Compound, Space group, Case, Theory, Remark, Result
Hf6MnInBi, P-6, -, revTPSS, -, density of states within about 0.4 eV of the Fermi energy 0.946 states/eV per atom
Sr11AlSb9, Iba2, -, r²SCAN+rVV10, -, number of 3p electrons per aluminum atom in filled states 2.1; number of 5s electrons per antimony atom in filled states 1.7; band center ε_5s − E_VBM of occupied Sb states -8.43 eV; number of 5p electrons per antimony atom in filled states 4.7; band center ε_5p − E_VBM of occupied Sb states -1.52 eV
RbFe2Te3, Cmcm, -, r²SCAN+rVV10, -, Fe spin moment magnitude (with SOC) 3.19 μ_B
PtTeSe/PtTeS heterobilayer, -, -, HSE06 with r²SCAN's spin-orbit shift, -, calculated bandgap of PtTeS 1.23 eV; calculated bandgap of PtTeSe 1.13 eV
MgRuSn4, I4/mcm, -, r²SCAN with spin–orbit coupling, "The undoped crystal's own electrons and holes change the coefficient by 10 μV/K or more up to 10²¹ per cm³ at 300 K, up to 10²¹ at 600 K and up to 10²¹ at 900 K, and the second set's often at heavier doping and lower temperature too. Those values, of which some even have their sign reversed, hang on the overlap, and on giving electrons and holes the same relaxation time. HSE06 gives these bands no gap", intrinsic a-axis thermopower at 300 K -20 μV K⁻¹; intrinsic a-axis thermopower at 600 K -27 μV K⁻¹; intrinsic a-axis thermopower at 900 K -28 μV K⁻¹; undoped c-axis Seebeck coefficient at 300 K 8 μV K⁻¹; undoped c-axis Seebeck coefficient at 600 K 8 μV K⁻¹; undoped c-axis Seebeck coefficient at 900 K 10 μV K⁻¹
Nb2Cu2B, P4/m, -, r2SCAN, -, density 8.26 g/cm³; decomposition energy (negative if stable) 106 meV/atom; cohesive energy 5.62 eV/atom; N(EF) 0.36 per eV per atom
CdMoTeO6, P-421m, "Mo on Te's site, in the growth that favours it most", r²SCAN+rVV10 with HSE06 band edges, further charges may be stable, "formation energy (charge +2, Fermi level at VBM) -2.67 eV; formation energy (charge 0, Fermi level at VBM) 2.65 eV; formation energy (charge -1, Fermi level at VBM) 6.02 eV"
C5H9DyN2O8, C222_1, -, r²SCAN+rVV10, -, density 2.53 g/cm³
K2AgRhBr6, P-3m1, -, HSE06, -, calculated direct band gap 2.35 eV; calculated energy gap including spin-orbit interaction 2.25 eV
LuGa(BO3)2, R-3, -, r2SCAN, -, number of 4p electrons per gallium atom in filled states 0.8; band center ε_4p − E_VBM of occupied Ga states -4.46 eV; number of 2p electrons per boron atom in filled states 1.0; band center ε_2p − E_VBM of occupied B states -4.45 eV; number of 2p electrons per oxygen atom in filled states 4.9; band center ε_2p − E_VBM of occupied O states -2.77 eV
YIrGa2, Cmcm, -, r2SCAN, -, "optical dielectric constant (real part, 633 nm) 2.2; imaginary part of the dielectric constant at a wavelength of 633 nm 20"
HfZr2Rh, Cmcm, -, r2SCAN, -, elastic modulus c11 167 GPa; elastic modulus c12 90.0 GPa; elastic modulus c13 90.5 GPa; elastic modulus c22 131 GPa; elastic modulus c23 98.2 GPa; elastic modulus c33 169 GPa
TlAgUSe3, Cmcm, -, r²SCAN+rVV10, -, closest Ag–Se contact distance 2.59 Å; closest U–Se contact distance 2.86 Å; closest Tl–Se contact distance 3.27 Å
Mg2AlCr3S8, R-3m, -, r2SCAN, -, number of 3p electrons per aluminum atom in filled states 1.7; number of 3d electrons per chromium atom in filled states 4.6; band center ε_3d − E_VBM of occupied Cr states -1.68 eV; number of 3p electrons per sulfur atom in filled states 4.9; band center ε_3p − E_VBM of occupied S states -2.42 eV
Tl5AsTe, P2_1/m, -, r²SCAN+rVV10, -, avg. Bader charge (Tl) 0.29 e; avg. Bader charge (As) -0.75 e; avg. Bader charge (Te) -0.70 e
Pb5Zr3Ti2O15, Cm, -, r2SCAN, -, calculated rate of change of the minimum vertical gap with the natural logarithm of volume 1.86 eV; hydrostatic bulk modulus 114 GPa